Simulation summary

r²SCAN predicts that Y2Mn2Cu15 in R-3m, #166 has an energy above hull (E_hull) of 16 meV/atom, an E_coh per atom of 3.97 eV/atom, a D(EF) of 0.44 per eV per atom, an unrenormalized Sommerfeld coefficient γ0 of 19.6 mJ/(mol K²) and a volumetric mass density of 7.92 g/cc.

r²SCAN gives LiZnN in F-43m a S_vib(50 K) of 2.7 J/(mol K), a S_vib(100 K) of 12.0 J/(mol K), a S_vib(200 K) of 33.3 J/(mol K), a S_vib(298 K) of 53.7 J/(mol K), a S_vib(600 K) of 98.4 J/(mol K) and a S_vib(1000 K) of 135.0 J/(mol K).

r²SCAN gives CaPt3Cu2 in P6/mmm an energy above hull (E_hull) of 34 meV/atom, an E_coh per atom of 5.05 eV/atom, a D(EF) of 0.46 per eV per atom, an unrenormalized Sommerfeld coefficient γ0 of 6.60 mJ/(mol K²), a volumetric mass density of 12.32 g/cc and a formation energy with SOC of -0.545 eV/atom.

PBEsol+DMFT predicts that NiSb4Te7 in P-3m1, #164 (P = 4 GPa) has a γel of 18.72 mJ/(mol K²).